DFT results

CuFeSe2 (copper iron diselenide) in P-42m by r²SCAN+rVV10 => unit-cell volume 166.6 Å³, number of formula units Z 2
ZnAu2CaSr in Imm2 by AM05 => unit-cell volume (Z = 2) 240.9 Å³
GeO2 (germanium(IV) oxide) in Ia-3 by r2SCAN => unit-cell volume 951.8 Å³, number of formula units Z 24
Al3RhMg2 in P6_3/mmc by PET-OMat-S (machine-learned potential) => unit-cell volume 203.4 Å³, number of atoms in the cell 12
Hf3ZrSe8 in C2/m by LDA => unit-cell volume 565.9 Å³, number of formula units Z 2
PbCu7 in Fm-3m by GFN1-xTB (tight binding) => unit-cell volume (32 atoms) 497.3 Å³
thortveitite-type scandium pyrosilicate by PET-OMat-S+D3(BJ) (machine-learned potential) => unit-cell volume (22 atoms) 255.7 Å³
AuS2I in C222_1 by LDA => unit-cell volume (16 atoms) 432.7 Å³
SrSbAs in P3m1 by r²SCAN+D3(BJ) => unit-cell volume 88.32 Å³, number of formula units Z 1
InVMnB2 in C2/m by SevenNet-0 (machine-learned potential) (remark: doubtful: it relaxed to a cell whose proportions differ from the given one's by over 8%) => unit-cell volume (20 atoms) 221.7 Å³
NiNb in P21/m by PBEsol => unit-cell volume (Z = 2) 55.34 Å³
In3PdRhTi3 in P-6 by r2SCAN => unit-cell volume (Z = 1) 143.2 Å³
Cu2AlBS4 in I-4 by r²SCAN+rVV10 => unit-cell volume (Z = 2) 256.1 Å³, volume per atom 16.00 Å³
SnPbBeSe3 in P3m1 by PET-OMAD-S (machine-learned potential) => unit-cell volume (6 atoms) 146.1 Å³
WO3 (tungstia) in P4/nmm by MACE-MPA-0 (machine-learned potential) => unit-cell volume 115.7 Å³, number of formula units Z 2
Al5IrTi4 in P4/mmm by MACE-MPA-0 (machine-learned potential) => unit-cell volume 157.2 Å³, number of formula units Z 1